monoclinic CuNbO3 (copper niobium oxide) in C2/m, no. 12, (110) surface plane, terminated by O over O and NbO; r²SCAN; directionally averaged tensile surface stress: 0.6 N/m
Cs3HgBr5 in Pnma, (011) surface, ending in Br over Br and Hg; r2SCAN+rVV10; directionally averaged tensile surface stress: 0.1 N/m
tetragonal Mg-Pd-Ga compound Mg3Pd4Ga in I4/mmm, no. 139, (101) surface plane, terminated by a half layer of Mg over Pd; r²SCAN; directionally averaged tensile surface stress: 1.7 N/m
hexagonal mercury (Hg) in P6/mmm, no. 191, (10-10) surface plane, terminated by Hg over Hg; r²SCAN; directionally averaged tensile surface stress: 0.0 N/m
orthorhombic NaEuAsS4 in Ama2, no. 40, (110) surface plane, terminated by S over S and S; r²SCAN; directionally averaged tensile surface stress: 0.7 N/m
Ca2PtRhO6 in C2/m, (010) surface, ending in Ca2PtRhO6 over Ca2PtRhO6; r²SCAN; directionally averaged tensile surface stress: -0.4 N/m
orthorhombic ZrMoGe (zirconium molybdenum germanide) in Pnma, no. 62, (210) surface plane, terminated by Ge over Zr; r²SCAN; directionally averaged tensile surface stress: 1.8 N/m
tetragonal Pd-Ga compound PdGa5 in I4/mcm, no. 140, (101) surface plane, terminated by a half layer of Ga over Ga; r²SCAN; directionally averaged tensile surface stress: 0.0 N/m